{"formula": "LiSrLaFeO6", "sg": "F-43m", "xc": "r²SCAN+U", "largest atomic moment [μB]": 2.52, "magnetisation [T]": 0.42, "size of the spin polarisation at Fermi level [%]": 100, "lead of parallel spins over the best other order [meV per magnetic atom]": 45}
{"formula": "AgBi2O2I3", "sg": "P4/nmm", "xc": "HSE06 hybrid DFT", "calculated least direct gap [eV]": 1.87}